Crystal  Symmetry  Functional  Cell volume (Z = 2) [Å³]
hexagonal Ta2CdC  P63/mmc, #194  SG4  121.9